First-principles data

formula & symmetry & functional & result \\
\hline
Cd$_4$SSe$_2$Te & Pmm2, No. 25 & DFT (PBEsol) & cell volume 229.9 Å³; number of formula units Z 1 \\
LiZnPTeSe3 & P1 & rev-vdW-DF2 & cell volume (7 atoms) 184.8 Å³; volume per atom 26.41 Å³ \\
CsCl-type GdAg & Pm-3m & PBEsol+U & volume of the unit cell 47.07 Å³; number of formula units Z 1; volume per atom 23.53 Å³ \\
Sr$_2$Te$_2$S$_5$ & P$\bar{1}$, No. 2 & r²SCAN+rVV10 & unit cell volume 246.8 Å³; number of atoms in the cell 9 \\